Calculated properties

Formula; Symmetry; System; Method; Result
monoclinic Ca3Tl3SeS2Cl3; Cm; -; r2SCAN+rVV10; atomic volume 28.1 Å3/atom
Mn2Nb3VO12; Pc; -; r2SCAN+U; electron effective mass m* 18.00 m₀
cubic Fe7Al4Ge6; Im-3m; Cu on the Fe site (6-fold site), substituted fraction x = 1/14; PBEsol+DMFT; "max. long-lived d moment (PM state) 1.032 Bohr magnetons; largest instantaneous d-shell magnetic moment 1.909 Bohr magnetons"
HfTi2ZnN; P4/mmm; -; r2SCAN; "L* 77; CIE 1976 a* coordinate 1; b* coordinate in CIELAB colour space -3; C* (CIELAB color) 3"
tetragonal Zr3Cu2Au; P4mm; -; r2SCAN; "average Bader charge of Zr 1.07 e; average Bader charge of Cu -0.88 e; average Bader charge of Au -1.18 e"
C17H14O2; Cc; -; r2SCAN+rVV10; "energy above the hull (EAH) 186 meV atom⁻¹; cohesive energy of the solid 5.24 eV/atom; crystallographic density D_x 1.38 g/cm³"
Y3PtZn2; P-3m1; -; r2SCAN; "NN Y–Zn separation 3.00 angstrom; NN Y–Pt separation 3.02 angstrom"
tetragonal Cu2MgO4; I41/amd; temp. 300 K; r2SCAN; "κ_L,a 36 W/mK; lattice thermal conductivity κ_l in the b direction 36 W/mK; lattice thermal conductivity along [001] 5.7 W/mK"